| Formula | Space group | Functional | Vibrational entropy at 50 K [J/(mol K)] | Vibrational entropy at 100 K [J/(mol K)] | Vibrational entropy at 200 K [J/(mol K)] | Vibrational entropy at 298 K [J/(mol K)] | Vibrational entropy at 600 K [J/(mol K)] | Vibrational entropy at 1000 K [J/(mol K)] |
|---|---|---|---|---|---|---|---|---|
| Ti2(SO4)3 | P-1 | r2SCAN+U | 24 | 80 | 192 | 287 | 508 | 702 |